First-principles data

GaAlP2 in No. 166, (0001) biaxial strain, ε = +1%
functional: SOGGA
lowest zone-center optical phonon frequency (negative if imaginary): 54.58 cm⁻¹

Zr2TiTe6 in C2/m
functional: r2SCAN+rVV10
lowest zone-center optical phonon frequency (negative if imaginary): 49.08 cm⁻¹

HfCo3 in No. 221
functional: PBEsol
lowest zone-center optical phonon frequency (negative if imaginary): 129.4 cm⁻¹

VP in No. 109
functional: r2SCAN
lowest zone-center optical phonon frequency (negative if imaginary): 230.2 cm⁻¹

Y6Ge3Se2S in No. 12, (001) biaxial strain, ε = +1.5%
functional: r2SCAN
lowest zone-center optical phonon frequency (negative if imaginary): 104.3 cm⁻¹

Ni3Pb in No. 221
functional: r2SCAN
lowest zone-center optical phonon frequency (negative if imaginary): 111.6 cm⁻¹

Sc2RhPt in No. 123
functional: r2SCAN
lowest zone-center optical phonon frequency (negative if imaginary): 93.90 cm⁻¹

Zr3RhFe2Al3 in P-62m
functional: MACE-MPA-0 (machine-learned potential)
lowest zone-center optical phonon frequency (negative if imaginary): 92.07 cm⁻¹

Ti4MoCo3 in P4/mmm
functional: PBEsol
lowest zone-center optical phonon frequency (negative if imaginary): 74.14 cm⁻¹

F in C2/m, at 1.5 GPa
functional: PBEsol+D3(BJ)
lowest zone-center optical phonon frequency (negative if imaginary): 124.4 cm⁻¹

Hf2Mn3Ga in No. 166, (0001) biaxial strain, ε = +0.5%
functional: r2SCAN
lowest zone-center optical phonon frequency (negative if imaginary): 108.0 cm⁻¹

Na2LaBiS4 in No. 10
functional: r2SCAN+D4
lowest zone-center optical phonon frequency (negative if imaginary): 43.72 cm⁻¹
average ε∞: 6.007
zero-frequency electronic refractive index (directional average): 2.451